{"compound": "Ca3Al2Ge3O12 garnet", "method": "HSE", "unit cell volume [Å³]": 1781, "number of atoms in the cell": 160}
{"compound": "Tl2MnSnCl6", "space_group": "R-3", "method": "MACE-MPA-0 (machine-learned potential)", "remark": "not the ground state", "unit cell volume (hexagonal axes, 30 atoms) [Å³]": 879.4}
{"compound": "VTa3N4", "space_group": "P-6m2", "method": "PET-OMAD-S (machine-learned potential)", "unit cell volume (Z = 1) [Å³]": 81.04}
{"compound": "NbMoTe", "space_group": "P4/nmm", "method": "r2SCAN+rVV10", "unit cell volume [Å³]": 124.4, "number of formula units Z": 2}
{"compound": "Sc3In2Ga3BAl3N12", "space_group": "P3", "method": "r²SCAN", "unit cell volume (Z = 1) [Å³]": 285.7}
{"compound": "MgPd3B", "space_group": "C2", "method": "r²SCAN", "unit cell volume [Å³]": 277.6, "number of atoms in the cell": 20, "volume per atom [Å³]": 13.88}
{"compound": "BaGa3SbO5", "space_group": "P1", "method": "r²SCAN", "unit cell volume (80 atoms) [Å³]": 1330}
{"compound": "MnIn2S2Se2", "space_group": "P1", "method": "SevenNet-l3i5 (machine-learned potential)", "unit cell volume [Å³]": 191.5, "number of formula units Z": 1}
{"compound": "AuAlS2", "space_group": "R-3m", "method": "r²SCAN", "unit cell volume (hexagonal axes, Z = 3) [Å³]": 232.6, "volume per atom [Å³]": 19.38}
{"compound": "Magnéli phase W10O29", "method": "GGA-PBEsol", "unit cell volume [Å³]": 1078, "number of atoms in the cell": 78}
{"compound": "Nd4ZnSe3", "space_group": "I4/mmm", "method": "r²SCAN", "unit cell volume (Z = 2) [Å³]": 431.0}
{"compound": "TaNb3C4", "space_group": "I4/mmm", "method": "HSE", "unit cell volume [Å³]": 176.4, "number of formula units Z": 2}